DFT results

tetragonal TaV3O10 in P4/n by derived from perturbation theory for the dielectric response (r2SCAN) → greatest of the three principal refractive indices 2.47, largest principal Born effective charge of V 8.92 e